DFT results

According to r2SCAN+D3(BJ), Ga2Se3 (C2/m) has an a-axis lattice constant of 13.48 Å, a b-axis lattice constant of 3.689 Å, a c-axis lattice parameter of 10.17 Å, a density of 4.986 g/cm3, an average distance from each atom to its closest neighbor of 2.399 Å and a lattice angle β of the conventional cell of 97.46 degrees. At the r²SCAN level, a P atom occupying a N lattice site (P_N) (next to 1 Nb and 5 Ti) in C3N4Nb3Ti4 (No. 107) (P doping level: 25%) shows an a-axis lattice constant of 3.123 Å, a c-axis lattice parameter of 32.90 Å, a mean dopant-site bond length (CN = 6) of 2.543 Å and a relative change in mean atomic volume of 10.78 %.